First-principles data

Calculations on Cs3Rb2OsO6 in C2/m with r2SCAN meta-GGA yield a theoretical smallest direct band-gap energy Eg,dir of 0.20 eV and a theoretical band gap in the presence of spin-orbit coupling of 0.15 eV.
With r2SCAN meta-GGA, we obtain for F interstitial migration in zircon-type ZrSiO4 (+1 charge state) (remark: At the highest saddle the closed shell isn't the lowest electronic state; this method missed its lab check) a migration energy barrier in the [0 1 0] direction of 1.71 eV.
With r2SCAN meta-GGA, we obtain for Fe2CoPt3 in Cmmm a plasma frequency ωp of 6.03 eV, an rms electron group velocity at EF of 5.37 ×10⁵ m/s, an electrical resistivity times electron MFP of 9.87 ×10⁻¹⁶ Ω m², a smallest principal plasma frequency of 5.64 eV, a maximum Drude plasma frequency of 6.29 eV and a product of resistivity and electron mean free path along the most favourable axis of 8.62 ×10⁻¹⁶ Ω m².
Calculations on Y16Se16F15 in Pm with r2SCAN shifted to the HSE06 gap yield an α_dir(589 nm) of 0.47 per μm.
Calculations on NaBaAgTiS4 in I-4, #82 with DFT (PBEsol) yield a wavenumber of the lowest-lying optical phonon at the Brillouin zone centre (negative if imaginary) of 38.06 cm^-1.
Calculations on MgZn2S3 in Cmc21, #36 (temperature: 600 K) with r2SCAN meta-GGA yield a median heat-carrier MFP of 120 nm, a median vg (heat carriers) of 2.7 km/s and a median τ of heat-carrying phonons of 41 ps.
Calculations on the (100) surface of HfGa2Al in I4/mmm, #139 with r2SCAN meta-GGA yield a specific surface energy of 1.51 J/m².
Calculations on SrPdBi in P-6m2, #187 with r2SCAN+rVV10 yield a zz component of the Sr electric-field-gradient tensor in its principal axis system of -0.27 ×10²¹ V/m², a (Vxx − Vyy)/Vzz at the Sr site of 0.00, an absolute value of the nuclear quadrupole coupling constant of strontium of 2.01 MHz, a Sr NQR frequency ν_NQR (highest line) of 0.334 MHz, a zz component of the Pd electric-field-gradient tensor in its principal axis system of 9.88 ×10²¹ V/m² and a (Vxx − Vyy)/Vzz at the Pd site of 0.00.
Calculations on Mg2ScUO6 in R3, #146 with r2SCAN+U shifted to the HSE06 gap yield a static index of refraction (electronic only) of 1.97, an electronic dielectric constant of 3.88, a 589 nm refractive index of 2.01, a zero-frequency electronic birefringence Δn(0) of 0.005, a Δn(589 nm) of 0.004 and a constringence of 35.
Calculations on AgAuIn2Se4 in I-42m, #121 with r2SCAN+rVV10 yield a N(EF) including spin-orbit coupling of 0.00 per eV per atom.
Calculations on Sr11Ir4O24 in I41/a with r2SCAN meta-GGA yield a N(EF) including spin-orbit coupling of 0.33 per eV per atom.
Calculations on CoSbO2Br in P21/m, #11 with r2SCAN+U+rVV10 yield an unsigned on-site spin magnetic moment (Co, w/ SOC) of 2.59 Bohr magnetons.
Calculations on electrons in ordered Ga0.5Al0.5Te in P-6m2, #187 with r2SCAN+SOC (remark: The undoped crystal's own electrons and holes change the coefficient by 10 μV/K or more up to 10¹⁸ per cm³ at 900 K, and the second set's often at heavier doping and lower temperature too. Those values hang on the gap, and on giving electrons and holes the same relaxation time. r2SCAN usually makes a gap too narrow. HSE06 gives these bands a gap of 1.10 eV) yield a peak relaxation-time-normalized power factor at 300 K of 10 ×10¹⁰ W/(m K² s), a peak relaxation-time-normalized power factor at 600 K of 22 ×10¹⁰ W/(m K² s) and a peak relaxation-time-normalized power factor at 900 K of 38 ×10¹⁰ W/(m K² s).
With HSE06 hybrid DFT, we obtain for V2Co3Ni in Cmmm, #65 (pressure: 10 GPa) a wavenumber of the lowest-lying optical phonon at the Brillouin zone centre (negative if imaginary) of 126.0 cm^-1.
With r2SCAN meta-GGA, we obtain for Mg2Ni2Sn in Immm, #71 an unscreened Drude plasma energy of 5.28 eV, an unscreened plasma energy (minimum over polarisation directions) of 4.06 eV, a lowest plasmon excitation energy of 14.28 eV, a negative of the ratio of the real to the imaginary part of the permittivity at 633 nm of 0.09, a solar absorptance at zero transmittance of 40 % and a light transmittance τv of a 10 nm layer of 31 %.
With r2SCAN meta-GGA, we obtain for the (0001) surface of MgHfZn4 in P6/mmm, #191 (half a layer of Mg termination above 2 Zn) a specific surface energy of 1.16 J/m².
With r2SCAN+rVV10, we obtain for a body-centered cubic Nb(100)/orthorhombic ZnSiN2(010) junction a shortest interatomic distance across the interface of 2.10 Å and an interfacial dipole of -0.743 eV.
With r2SCAN meta-GGA, we obtain for Mg2MnVN4 in Pmn21, #31 (remark: has imaginary modes) a minimum phonon frequency (negative if imaginary) of -198 cm^-1 and a highest phonon frequency ω_max of 791 cm^-1.
With vdW-DF-C09, we obtain for ZrRhGa in P63/mmc an E_f of -0.79 eV per atom.
With HSE06 hybrid DFT, we obtain for Ce2Hf2O7 pyrochlore a magnitude of the largest Ce magnetic moment within atomic spheres of 0.93 Bohr magnetons.
With r2SCAN meta-GGA, we obtain for CaMg6Ag6 in Immm a mean atoms-in-molecules (AIM) basin volume for Ca of 15.8 Å³, a mean atoms-in-molecules (AIM) basin volume for Mg of 9.6 Å³ and a mean atoms-in-molecules (AIM) basin volume for Ag of 31.4 Å³.
Calculations on Cd2TeSe in R3m, #160 with r2SCAN+rVV10 and r2SCAN yield a frequency of the strongest IR mode of 149 cm^-1, an intensity of the strongest IR band of 281 km/mol, a ΣI_IR of 574 km/mol and a largest ωLO among the polar modes of 196 cm^-1. Experimentally, CdSe0.5Te0.5 (alloy, wurtzite, P63mc) has a zone-centre LO phonon of 157 cm⁻¹ (single crystal, 300 K, CdTe-like mode, average of A1 and E1, far-infrared reflectivity).
With r2SCAN with HSE06 band edges, we obtain for O-site Cl in BaZn(BO3)F in P-6, #174 a zero-phonon energy for hole capture at a centre of charge 0 of 4.62 eV, a lattice relaxation energy for hole capture by the 0 charge state of 2.45 eV, an average vibrational quantum for hole capture by a center of charge 0 of 77 meV, a lower bound on the Huang–Rhys factor S for hole capture in charge state 0 of 32.0, a ΔEb (classical, nonradiative hole capture, q = 0) of 0.48 eV and a peak emission energy Eem for hole capture at charge 0 (if radiative) of 2.17 eV.
With r2SCAN meta-GGA, we obtain for Ba2LaIr in R3m, #160 a distance between the nearest lanthanum and iridium atoms of 2.83 Å, a distance between the nearest barium and iridium atoms of 3.15 Å and a nearest-neighbour spacing d(Ba–Ba) of 4.39 Å.